[DFT (r2SCAN)] Nd3ThN4 (neodymium thorium nitride) (space group Cmmm, no. 65): cell volume = 274.6 Å³, number of atoms in the cell = 16
[PBE+U] BaNb2V2O11 (barium niobium vanadium oxide) (space group R-3m, no. 166): cell volume (hexagonal axes, 48 atoms) = 789.1 Å³
[r2SCAN+rVV10] half-Heusler BiPdLu (space group F-43m, no. 216): cell volume (12 atoms) = 284.0 Å³
[DFT (PBE)] NiB3P5 (space group Pmma, no. 51): cell volume = 227.3 Å³, number of formula units Z = 2